Simulation summary

NbSi (Pnma), (210) surface, slab: large
functional: BEEF-vdW, on RPBE's structures
energy of adsorption E_ad of hydrogen at the BEEF-vdW level: 0.16 eV
energy of adsorption E_ad of nitrogen at the BEEF-vdW level: -0.54 eV
difference in adsorption energies ΔE_ads(H) − ΔE_ads(N) at the BEEF-vdW level: 0.70 eV